Calculated properties

RuCoPtAl in F4̄3m, No. 216 / HSE (remark: another spin order may be lower) / total spin moment 2.91 μB per formula unit
PdPb₂Bi₂ in P4/nmm, No. 129 / optB86b-vdW / total spin moment 0.00 μB per formula unit
Li₂CdGeO₄ in I4̄2m, No. 121 / r²SCAN / total spin moment 0.00 μB per formula unit
Lu₂MgS₄ in Pnma, No. 62 / r²SCAN / total spin moment 0.00 μB per formula unit
Sr₂Cu₂TeO₆Br₂ in P2₁/c, No. 14 / r²SCAN / total spin moment 0.00 μB per formula unit
GeS in P4₂/mnm, No. 136 / r²SCAN / total spin moment 0.00 μB per formula unit
CoRhIr₂ in Cm, No. 8 / r²SCAN / total spin moment 0.00 μB per formula unit
Ag₂ZrSe₃ in C2/m, No. 12 / r²SCAN / total spin moment 0.00 μB per formula unit
CoNi₂Zn in P4/mmm, No. 123 / r²SCAN (remark: other calculations of this phase find no net moment) / total spin moment 2.84 μB per formula unit
Ti2AlN in P63/mmc / OFR2 / total spin moment 0.00 μB per formula unit
Ti₃O(PO₄)₃ in P2₁/m, No. 11 / r2SCAN+U / total spin moment 0.00 μB per formula unit
Ag₂MgGeTe₄ in I4̄, No. 82 / r²SCAN / total spin moment 0.00 μB per formula unit
Mn₃FeIr₆ in I4/mmm, No. 139 / r²SCAN / total spin moment 0.00 μB per formula unit
RbVBr₃ in P6₃/mmc, No. 194 / HSE (remark: other calculations of this phase find no net moment) / total spin moment 3.0 μB per formula unit
RbCaI₃ in Pnma, No. 62 / r2SCAN+rVV10 / total spin moment 0.00 μB per formula unit
Ba₂CdTeO₆ in R3̄, No. 148 / r²SCAN / total spin moment 0.00 μB per formula unit
Cr₃Ag₄CuO₈ in P2, No. 3 / PBE+U (remark: another spin order may be lower) / total spin moment 1.54 μB per formula unit
GdPt₃ in Pm3̄m, No. 221 / GGA-PBEsol (remark: other calculations of this phase find no net moment) / total spin moment 7.04 μB per formula unit
cementite (Fe3C) in Pnma / vdW-DF2 / total spin moment 5.79 μB per formula unit
CoNi₂Cu in P4/mmm, No. 123 / PBEsol+SOC / total spin moment 2.72 μB per formula unit
Li₂SiN₂ in I4̄2d, No. 122 / r2SCAN+rVV10 / total spin moment 0.00 μB per formula unit
V₃O₅(OH) in Cm, No. 8 / HSE / total spin moment 4.0 μB per formula unit
LiCd12Zn3HTe15 in R3m / HSEsol / total spin moment 0.00 μB per formula unit
Ni₂PtS in I4/mmm, No. 139 / r²SCAN (remark: the magnetic order is undecided) / total spin moment 0.00 μB per formula unit
BaMgBiH in P4/nmm, No. 129 / r²SCAN / total spin moment 0.00 μB per formula unit
AgIn(CO3)2 in R-3 / r2SCAN+rVV10 / total spin moment 0.00 μB per formula unit
alpha-quartz-type FePO4 in P3121 / SCAN (remark: not the ground state) / total spin moment 5.00 μB per formula unit
Pa₂VRe₃ in P6₃/mmc, No. 194 / r²SCAN / total spin moment 0.00 μB per formula unit
GaMo3Te3 in P-3 / r2SCAN+rVV10 / total spin moment 0.00 μB per formula unit
KLiOs₂O₆ in C2/m, No. 12 / r²SCAN / total spin moment 0.00 μB per formula unit
Cu5Co6Ga in Cmmm / vdW-DF-cx (remark: another spin order may be lower) / total spin moment 9.15 μB per formula unit
BeGa₂O₄ in R3̄, No. 148 / r²SCAN / total spin moment 0.00 μB per formula unit